Computed values

At the r2SCAN level, HfRuPdGa [I4̄m2] shows an avg. Bader vol. (Hf) of 12.4 Å³, an avg. Bader vol. (Ru) of 18.8 Å³, an avg. Bader vol. (Pd) of 17.7 Å³ and an avg. Bader vol. (Ga) of 13.4 Å³.

According to r²SCAN+rVV10, Sr₂Sn₂N [P2₁/m] has an avg. Bader vol. (Sr) of 20.5 Å³, an avg. Bader vol. (Sn) of 37.2 Å³ and an avg. Bader vol. (N) of 20.8 Å³.

According to r²SCAN+rVV10, CaZnSb₂ [Pnma] has an avg. Bader vol. (Ca) of 14.9 Å³, an avg. Bader vol. (Zn) of 16.7 Å³ and an avg. Bader vol. (Sb) of 35.0 Å³.

According to r2SCAN, La₃Ir₂Si₄ [C2/m] has an avg. Bader vol. (La) of 21.7 Å³, an avg. Bader vol. (Ir) of 28.1 Å³ and an avg. Bader vol. (Si) of 19.1 Å³.

According to r²SCAN+rVV10, Cs₂CeSnS₄ [P2/m] has an avg. Bader vol. (Cs) of 36.5 Å³, an avg. Bader vol. (Ce) of 19.2 Å³, an avg. Bader vol. (Sn) of 22.7 Å³ and an avg. Bader vol. (S) of 31.6 Å³.

At the r²SCAN+rVV10 level, Ti(N₃)Cl₃ [P1̄] shows an avg. Bader vol. (Ti) of 8.2 Å³, an avg. Bader vol. (N) of 13.3 Å³ and an avg. Bader vol. (Cl) of 29.6 Å³.

According to r²SCAN+U+rVV10, RbFeBr4 [P21/m] has an avg. Bader vol. (Rb) of 28.2 Å³, an avg. Bader vol. (Fe) of 12.3 Å³ and an avg. Bader vol. (Br) of 41.3 Å³.

According to r2SCAN, RhSnF₆ [P1̄] has an avg. Bader vol. (Rh) of 15.1 Å³, an avg. Bader vol. (Sn) of 9.4 Å³ and an avg. Bader vol. (F) of 14.3 Å³.

At the r²SCAN+rVV10 level, C₁₇H₁₇N₃ [P1̄] shows an avg. Bader vol. (C) of 10.5 Å³, an avg. Bader vol. (H) of 6.7 Å³ and an avg. Bader vol. (N) of 13.1 Å³.

According to r²SCAN+rVV10, Cs3HClF [P21/m] has an avg. Bader vol. (Cs) of 38.6 Å³, an avg. Bader vol. (H) of 20.0 Å³, an avg. Bader vol. (Cl) of 40.0 Å³ and an avg. Bader vol. (F) of 17.5 Å³.

At the r2SCAN level, BaMg₄Ge₃ [P4/mmm] shows an avg. Bader vol. (Ba) of 27.4 Å³, an avg. Bader vol. (Mg) of 7.6 Å³ and an avg. Bader vol. (Ge) of 43.2 Å³.

At the r2SCAN level, Aurivillius-phase SrBi₂Ta₂O₉ [Cmc2₁] shows an avg. Bader vol. (Sr) of 15.1 Å³, an avg. Bader vol. (Bi) of 19.6 Å³, an avg. Bader vol. (Ta) of 9.0 Å³ and an avg. Bader vol. (O) of 13.5 Å³.

At the r2SCAN level, ordered Ba₀.₅Sr₀.₅PtGa₂ [Amm2] shows an avg. Bader vol. (Ba) of 26.9 Å³, an avg. Bader vol. (Sr) of 20.5 Å³, an avg. Bader vol. (Pt) of 26.2 Å³ and an avg. Bader vol. (Ga) of 20.7 Å³.

At the r2SCAN level, NaLuCu2P2 [P-3m1] shows an avg. Bader vol. (Na) of 9.2 Å³, an avg. Bader vol. (Lu) of 13.7 Å³, an avg. Bader vol. (Cu) of 16.0 Å³ and an avg. Bader vol. (P) of 25.0 Å³.

According to r²SCAN+U, KLiPuO₃ [P2₁/m] has an avg. Bader vol. (K) of 20.5 Å³, an avg. Bader vol. (Li) of 2.8 Å³, an avg. Bader vol. (Pu) of 17.2 Å³ and an avg. Bader vol. (O) of 17.6 Å³.

At the r2SCAN level, Sr2AuZnN [P21/m] shows an avg. Bader vol. (Sr) of 19.8 Å³, an avg. Bader vol. (Au) of 38.5 Å³, an avg. Bader vol. (Zn) of 19.1 Å³ and an avg. Bader vol. (N) of 19.5 Å³.

At the r2SCAN level, AsPO₅ [P2₁2₁2₁] shows an avg. Bader vol. (As) of 5.5 Å³, an avg. Bader vol. (P) of 2.7 Å³ and an avg. Bader vol. (O) of 13.5 Å³.

At the r2SCAN level, Pd₇Pt₄Cu [P3̄m1] shows an avg. Bader vol. (Pd) of 14.5 Å³, an avg. Bader vol. (Pt) of 16.0 Å³ and an avg. Bader vol. (Cu) of 11.6 Å³.

At the r2SCAN level, Eu₃Zn₂Sb₃O₁₄ [R3̄m] shows an avg. Bader vol. (Eu) of 15.0 Å³, an avg. Bader vol. (Zn) of 9.8 Å³, an avg. Bader vol. (Sb) of 8.8 Å³ and an avg. Bader vol. (O) of 13.1 Å³.

At the r2SCAN level, Zr₄C₂Te [R3̄m] shows an avg. Bader vol. (Zr) of 16.5 Å³, an avg. Bader vol. (C) of 15.7 Å³ and an avg. Bader vol. (Te) of 28.3 Å³.

At the r2SCAN level, PbTiS₃ [Pnma] shows an avg. Bader vol. (Pb) of 23.8 Å³, an avg. Bader vol. (Ti) of 9.0 Å³ and an avg. Bader vol. (S) of 25.9 Å³.

At the r2SCAN level, Nb₂WFe₅B₂ [P4/mbm] shows an avg. Bader vol. (Nb) of 12.7 Å³, an avg. Bader vol. (W) of 15.3 Å³, an avg. Bader vol. (Fe) of 11.2 Å³ and an avg. Bader vol. (B) of 8.5 Å³.

At the r²SCAN+rVV10 level, C26H26F2O2Ti [C2] shows an avg. Bader vol. (Ti) of 8.1 Å³, an avg. Bader vol. (H) of 6.5 Å³, an avg. Bader vol. (C) of 10.5 Å³, an avg. Bader vol. (O) of 13.8 Å³ and an avg. Bader vol. (F) of 14.9 Å³.

According to r²SCAN+rVV10, C9H11Cl2NO2 [C2/m] has an avg. Bader vol. (C) of 6.8 Å³, an avg. Bader vol. (H) of 6.0 Å³, an avg. Bader vol. (O) of 15.8 Å³, an avg. Bader vol. (N) of 14.2 Å³ and an avg. Bader vol. (Cl) of 29.2 Å³.

According to r2SCAN, Mg₆PdPt₂ [P3̄m1] has an avg. Bader vol. (Mg) of 6.4 Å³, an avg. Bader vol. (Pd) of 27.3 Å³ and an avg. Bader vol. (Pt) of 44.2 Å³.

At the r2SCAN level, CsNaAgF₆ [C2] shows an avg. Bader vol. (Cs) of 37.2 Å³, an avg. Bader vol. (Na) of 8.4 Å³, an avg. Bader vol. (Ag) of 11.1 Å³ and an avg. Bader vol. (F) of 17.4 Å³.

According to r²SCAN+rVV10, ordered ZrBr₁.₅Cl₀.₅ [Pmn2₁] has an avg. Bader vol. (Zr) of 15.8 Å³, an avg. Bader vol. (Br) of 30.7 Å³ and an avg. Bader vol. (Cl) of 27.1 Å³.

According to r²SCAN+rVV10, C₃₂H₃₆FeN₄ [P1̄] has an avg. Bader vol. (N) of 12.6 Å³, an avg. Bader vol. (H) of 6.8 Å³, an avg. Bader vol. (Fe) of 11.9 Å³ and an avg. Bader vol. (C) of 9.3 Å³.

At the r²SCAN+U level, Y₂V₃O₉ [P2₁] shows an avg. Bader vol. (Y) of 11.8 Å³, an avg. Bader vol. (V) of 6.9 Å³ and an avg. Bader vol. (O) of 12.7 Å³.

At the r2SCAN level, La₂Mg₄PdPt [Amm2] shows an avg. Bader vol. (La) of 26.5 Å³, an avg. Bader vol. (Mg) of 12.7 Å³, an avg. Bader vol. (Pd) of 41.6 Å³ and an avg. Bader vol. (Pt) of 43.6 Å³.

At the r2SCAN level, Sc3ZnN [R-3c] shows an avg. Bader vol. (Sc) of 12.0 Å³, an avg. Bader vol. (Zn) of 33.3 Å³ and an avg. Bader vol. (N) of 14.5 Å³.

At the r2SCAN level, Ba₁₂SrCa₆ [R3̄] shows an avg. Bader vol. (Ba) of 53.5 Å³, an avg. Bader vol. (Sr) of 57.0 Å³ and an avg. Bader vol. (Ca) of 65.9 Å³.